{"compound": "monoclinic CaTiSiO5 (100) covered by monoclinic ZnV2O6 (10-1)", "method": "r2SCAN+rVV10 with HSE06 band edges", "valence band step from CaTiSiO5 to ZnV2O6 [eV]": 0.13, "conduction band step from CaTiSiO5 to ZnV2O6 [eV]": -1.03}
{"compound": "La2NiS", "space_group": "Cmcm", "method": "r²SCAN", "DOS(EF) [per eV per atom]": 0.73}